Crystal, Symmetry, Theory, Result
In3GaP3Sb, Pm, vdW-DF-C09, conventional cell volume 214.2 Å³; number of formula units Z 1
Tl2Cu6Se3S, Cm, PET-OMat-S (machine-learned potential), unit cell volume 471.3 Å³; number of atoms in the cell 24
MgYCuAs2, P3m1, DFT-r2SCAN, unit cell volume 102.7 Å³; number of formula units Z 1; volume per atom 20.55 Å³
TiTa4Mo5, P4/mmm, PET-OMat-S (machine-learned potential), unit cell volume (10 atoms) 166.6 Å³
orthorhombic ZnGeN2, Pna2_1, r2SCAN+D3, conventional cell volume (Z = 4) 179.7 Å³
Ti3Nb3Ge2Si, P-62m, r2SCAN+SOC, unit cell volume 146.1 Å³; number of formula units Z 1; volume per atom 16.23 Å³
Mn2Ni3P, R-3m, DFT-r2SCAN, unit cell volume (hexagonal axes) 211.5 Å³; number of atoms in the cell 18
B1-MoN, Fm-3m, DFT-PBEsol, cell volume V 78.90 Å³; number of formula units Z 4
IrRh7, Fm-3m, PET-OMat-S (machine-learned potential), unit cell volume (32 atoms) 450.8 Å³
Sc3Pd2Al4, P-6, DFT-PBEsol, cell volume 157.7 Å³; number of formula units Z 1
Cs2PbSnI6, P4/mmm, PET-OMat-S (machine-learned potential), volume of the unit cell (Z = 1) 511.2 Å³; volume per atom 51.12 Å³
AuCu2Li, I-4m2, DFT-PBEsol, unit-cell volume (Z = 2) 103.2 Å³
Pb2Sn4TeSSe4, Cmmm, MACE-MPA-0 (machine-learned potential), unit cell volume 698.5 Å³; number of formula units Z 2; volume per atom 29.10 Å³
Al2Te2S, P4_1, r2SCAN+rVV10, conventional cell volume 590.4 Å³; number of formula units Z 4
Mg2AlVO6, R3, DFT-r2SCAN, unit cell volume (hexagonal axes) 283.8 Å³; number of atoms in the cell 30; volume per atom 9.460 Å³
HfZr4N5, I4/m, DFT-r2SCAN, conventional cell volume 239.1 Å³; number of formula units Z 2